{"compound": "Pt12RhNi3", "space_group": "P4/mmm", "method": "DFT (r2SCAN)", "ΔE_f [eV per atom]": -0.07}
{"compound": "WSc3O7", "space_group": "C222_1", "method": "r2SCAN+U", "ΔE_f [eV per atom]": -3.31}